DFT results

Formula, Symmetry, Case, Method, Result
Sr2ZnS3, No. 62, -, "AMSET without the carriers' screening of phonons (r²SCAN's bands fitted to HSE06's, with spin-orbit coupling)", "μn at 600 K from AMSET 12 cm²/(V s); AMSET power factor at 600 K and optimal electron doping 2.7 μW/(cm K²); AMSET-predicted Seebeck coefficient α at 600 K for 10¹⁹ cm⁻³ electron doping -294 μV/K; peak dimensionless figure of merit for electron carriers at 600 K with an assumed phonon thermal conductivity κph 0.14; AMSET-calculated n-type mobility at 600 K along the axis with the second-highest mobility 10 cm²/(V s); 1/τ_POP (electrons, pure crystal, 600 K) 306.5 per ps"
CaIn2P2, No. 194, "temperature: 600, carriers: electrons, doping: 19", "AMSET, without screening, in r²SCAN with spin-orbit coupling", μn at 600 K from AMSET 68 cm²/(V s); AMSET-predicted Seebeck coefficient α at 600 K for 10¹⁹ cm⁻³ electron doping -335 μV/K; AMSET power factor at 600 K and optimal electron doping 32.7 μW/(cm K²)
chalcopyrite CuAlS2, No. 122, -, "AMSET without the carriers' screening of phonons (r²SCAN's bands fitted to HSE06's, with spin-orbit coupling)", "μn at 600 K from AMSET 64 cm²/(V s); AMSET power factor at 600 K and optimal electron doping 23.2 μW/(cm K²); AMSET-predicted Seebeck coefficient α at 600 K for 10¹⁹ cm⁻³ electron doping -358 μV/K; peak dimensionless figure of merit for electron carriers at 600 K with an assumed phonon thermal conductivity κph 0.71; AMSET-calculated n-type mobility at 600 K along the axis with the second-highest mobility 70 cm²/(V s); 1/τ_POP (electrons, pure crystal, 600 K) 61.9 per ps"
chalcopyrite LiInSe2, -, -, "AMSET without the carriers' screening of phonons (r²SCAN's bands fitted to HSE06's, with spin-orbit coupling)", "μn at 600 K from AMSET 44 cm²/(V s); AMSET power factor at 600 K and optimal electron doping 3.1 μW/(cm K²); AMSET-predicted Seebeck coefficient α at 600 K for 10¹⁹ cm⁻³ electron doping -217 μV/K; peak dimensionless figure of merit for electron carriers at 600 K with an assumed phonon thermal conductivity κph 0.16; AMSET-calculated n-type mobility at 600 K along the axis with the second-highest mobility 44 cm²/(V s); 1/τ_POP (electrons, pure crystal, 600 K) 138.7 per ps"
ordered In0.5Ga0.5Te, No. 160, "temperature: 600, bands: hse06, carriers: electrons, doping: 19", "AMSET without the carriers' screening of phonons (r²SCAN's bands fitted to HSE06's, with spin-orbit coupling)", "μn at 600 K from AMSET 128 cm²/(V s); AMSET-calculated n-type mobility at 600 K along the axis with the second-highest mobility 129 cm²/(V s); fraction of electron scattering due to polar phonons in the pure crystal at 600 K 89 %; 1/τ_POP (electrons, pure crystal, 600 K) 47.3 per ps; μn from AMSET at 600 K and 10¹⁹ electrons/cm³ 96 cm²/(V s); electrical conductivity σ calculated with AMSET for 10¹⁹ cm⁻³ electron doping at 600 K 154 S/cm"